Calculated properties

Formula	Symmetry	Functional	Energy above hull [meV/atom]	Cohesive energy [eV/atom]	Density [g/cm³]
barium indate	C2/c	r2SCAN	34	4.85	6.51